Simulation summary

Task: estimate the DFT (r2SCAN) result for calcium palladium uranium oxide (CaPdUO6) in #163.
Answer: main component Vzz of the EFG tensor at Ca -1.03 ×10²¹ V/m², quadrupole asymmetry parameter for calcium 0.00, unsigned quadrupole coupling constant (QCC) of Ca 1.02 MHz, highest Ca NQR frequency 0.219 MHz, main component Vzz of the EFG tensor at U 39.5 ×10²¹ V/m² and quadrupole asymmetry parameter for uranium 0.00

Q: What does DFT (r2SCAN) give for intermetallic Y2Ir4Ga3Sn in #115?
A: The main component Vzz of the EFG tensor at Y is 2.17 ×10²¹ V/m², the quadrupole asymmetry parameter for yttrium is 0.11, the main component Vzz of the EFG tensor at Sn is -4.81 ×10²¹ V/m² and the quadrupole asymmetry parameter for tin is 0.00.

Q: What does DFT (r2SCAN) give for barium calcium zirconium oxide (Ba4CaZr5O15) in #123?
A: The E_f is -3.56 eV per atom.

Task: estimate the rev-vdW-DF2 result for As2SiTe4 in #166.
Answer: total magnetic moment per atom 0.00 μ_B/atom

Task: estimate the DFT (r2SCAN) result for intermetallic Ca2Fe2Ni15 in #166.
Answer: V/N 12.5 A^3/atom

Q: What does DFT (PBEsol) give for a neutral missing Mg atom (site 2 of 2) in magnesium cadmium sulfide (MgCd2S3) in #8 (calculated in a cell of 36 atoms) (remark: doubtful: the moment doesn't fit the electron count, so bands are partly filled on this k-mesh)?
A: The net μ_spin per cell is 1.254 μ_B and the largest single-site spin moment (m_max) is 0.190 μ_B.

Task: estimate the r2SCAN shifted to the HSE06 gap + spin-orbit coupling result for TlBH4 in Imm2.
Answer: refractive index at 589 nm for light polarized along a 2.04, refractive index at 589 nm for light polarized along b 2.00 and real part of the refractive index for E ∥ c at 589 nm 1.99

Task: estimate the DFT (r2SCAN) result for potassium tantalum oxide (K3TaO4) in #42.
Answer: m*h,b 5.8 m0, effective hole mass parallel to a 7.8 m0 and mh* along c 16 m0